PET-OMat-S (machine-learned potential) gives MgGa2O4 in R3m a volume of the unit cell (hexagonal axes) of 449.5 Å³ and a number of formula units Z of 6.
r²SCAN gives ScIrPtSn in I-4m2 a unit cell volume of 135.2 Å³ and a number of formula units Z of 2.
r²SCAN gives Hg3IrO6 in No. 148 a cell volume (hexagonal axes) of 904.2 Å³ and a number of formula units Z of 6.
HSE06 predicts that CaMo2O7 in No. 4 has a unit cell volume (20 atoms) of 380.6 Å³.
PET-OMat-S (machine-learned potential) gives cobalt mononitride in No. 216 a unit cell volume of 76.72 Å³, a number of formula units Z of 4 and a volume per atom of 9.590 Å³.
PET-OMAD-S (machine-learned potential) gives Al2Ca3Te6 in No. 146 a unit cell volume (hexagonal axes, Z = 3) of 1210 Å³ and a volume per atom of 36.66 Å³.
GGA-PBEsol gives Lu2Hf2O7 in C2/m a unit cell volume (Z = 2) of 340.0 Å³.
GGA-PBE gives Al7As2Sb5 in No. 160 a volume of the unit cell (hexagonal axes) of 1189 Å³ and a number of formula units Z of 3.
r²SCAN predicts that LaOTe in No. 64 has a conventional cell volume of 569.8 Å³ and a number of formula units Z of 8.
r²SCAN gives CoIn5Y in No. 123 a cell volume V (7 atoms) of 153.9 Å³.
SevenNet-0 (machine-learned potential) gives Sc2CoP in Amm2 a unit cell volume (Z = 2) of 133.4 Å³.
GGA-PBE gives Ge2NbTi in No. 65 a cell volume V of 134.5 Å³ and a number of formula units Z of 2.